{"compound": "CsCl-type YMg", "method": "r²SCAN", "remark": "metallic, and in good metals electrons carry most of the heat", "electronic thermal conductivity by Wiedemann Franz at 300 K [W/(m K)]": 24, "bulk over shear modulus": 1.73, "longitudinal sound speed [km/s]": 4.81, "transverse sound speed [km/s]": 2.75, "mean sound speed [km/s]": 3.05, "Debye temperature [K]": 300, "minimum lattice thermal conductivity [W/(m K)]": 0.63}